Computed values

At the self-consistent phonons (a learned potential corrected by r2SCAN, on DFT's structure as the potential relaxed it when warm) level, LaRh₃P [P4mm] (temperature: 300) shows a SCPH vibrational entropy S_vib at 300 K (r2SCAN-corrected potential) of 173.0 J/(mol K), a lowest temperature of dynamical stability from SCPH with an r2SCAN-corrected MLIP of 0.0 K and a degree of anharmonicity σ at 300 K from SCPH with a machine-learned potential corrected to r2SCAN, neglecting zero-point vibrations of 0.20.
At the self-consistent phonons (a learned potential corrected by r2SCAN, on DFT's structure as the potential relaxed it when warm) level, YSc₂S₃ [P3̄m1] (temperature: 300) shows a SCPH vibrational entropy S_vib at 300 K (r2SCAN-corrected potential) of 166.2 J/(mol K), a lowest temperature of dynamical stability from SCPH with an r2SCAN-corrected MLIP of 0.0 K and a degree of anharmonicity σ at 300 K from SCPH with a machine-learned potential corrected to r2SCAN, neglecting zero-point vibrations of 0.24.
According to self-consistent phonons (a learned potential corrected by r2SCAN, on DFT's structure as the potential relaxed it when warm), Ti₃Cu₂ [I4/mmm] (temperature: 300) has a SCPH vibrational entropy S_vib at 300 K (r2SCAN-corrected potential) of 156.5 J/(mol K), a lowest temperature of dynamical stability from SCPH with an r2SCAN-corrected MLIP of 0.0 K and a degree of anharmonicity σ at 300 K from SCPH with a machine-learned potential corrected to r2SCAN, neglecting zero-point vibrations of 0.23.